Crystal  Symmetry  Functional  Remark  Result
Ni2Cu3  #12  PBE  -  conventional cell volume 115.0 Å³; number of formula units Z 2
Ta2MoPd9  #123  r2SCAN  -  cell volume V 185.1 Å³; number of atoms in the cell 12
B7NP6  I-4m2  r2SCAN  -  volume of the unit cell (28 atoms) 302.1 Å³
AlNbO4  I-4m2  PBEsol  doubtful: it relaxed to a cell whose proportions differ from the given one's by over 8%  unit cell volume 137.0 Å³; number of formula units Z 2; volume per atom 11.42 Å³
body-centered cubic barium  -  PET-OMAD-S (machine-learned potential)  -  cell volume 115.8 Å³; number of atoms in the cell 2
ScFe6Ge4  #166  r2SCAN  -  conventional cell volume (hexagonal axes, 33 atoms) 449.1 Å³; volume per atom 13.61 Å³
RbBi2  Fd-3m  LAK  -  cell volume V (24 atoms) 951.8 Å³
WSTe  #160  optB88-vdW  -  unit cell volume (hexagonal axes, Z = 3) 199.9 Å³